VWRh2 [P4/mmm, no. 123] | r2SCAN meta-GGA | EFG Vzz (V) 2.30 ×10²¹ V/m² | EFG asymmetry parameter η at the V site 0.00 | magnitude of CQ(V) 2.89 MHz | highest zero-field quadrupole resonance frequency of the V nuclei 0.620 MHz | EFG Vzz (Rh) 1.77 ×10²¹ V/m² | EFG asymmetry parameter η at the Rh site 0.14
Ba2PdCu3Ge4 [P-4m2, no. 115] | r2SCAN meta-GGA | EFG Vzz (Ba) 0.21 ×10²¹ V/m² | EFG asymmetry parameter η at the Ba site 0.38 | magnitude of CQ(Ba) 1.19 MHz | highest zero-field quadrupole resonance frequency of the Ba nuclei 0.611 MHz | EFG Vzz (Pd) 5.43 ×10²¹ V/m² | EFG asymmetry parameter η at the Pd site 0.00
RbTl3Cl4 [Cmmm, no. 65] | r2SCAN+rVV10 | conduction-band effective mass 0.43 m_0
PdSn4S3 [Pm], 119Sn Mössbauer spectrum | r2SCAN+rVV10 | ⟨δ⟩ relative to CaSnO3 or SnO2 2.98 mm/s
Cu3NiCr8S16 [R3m, no. 160] | HSE06 hybrid DFT | calculated energy band gap 0.00 eV
SrCaPtZn [F-43m, no. 216] | SG4 | lowest zone-centre optic mode frequency (negative when imaginary) 58.67 cm⁻¹
Fe2TiO5 [C2/c], (11-2) surface, ending in O over O, from the bulk band edges | r2SCAN+U | VBM depth below vacuum 7.38 eV
MnCo4 [I4/m, no. 87] | r2SCAN meta-GGA | Bader partial charge averaged over Mn sites 0.49 e | Bader partial charge averaged over Co sites -0.12 e